formula  space group  method  magnetic moment [Bohr magnetons per atom]
Ni2PbO4  Fd-3m  mBEEF  0.57